We ran r2SCAN on SrCa2F6 in I4/mmm, tetragonal and found that its unit cell volume (18 atoms) is 257.8 Å³. We ran r2SCAN on Li5AgCu4 in Cmmm, orthorhombic and found that its unit-cell volume is 274.6 Å³, its number of formula units Z is 2 and its volume per atom is 13.73 Å³. When Ta4WMoC6 in P3m1, trigonal is calculated with PET-OMAD-S (machine-learned potential), the volume of the unit cell is 128.4 Å³ and the number of formula units Z is 1. When Ca2Pd2Zn in Immm, orthorhombic is calculated with PET-OMAD-S (machine-learned potential), the volume of the conventional unit cell (10 atoms) is 206.5 Å³.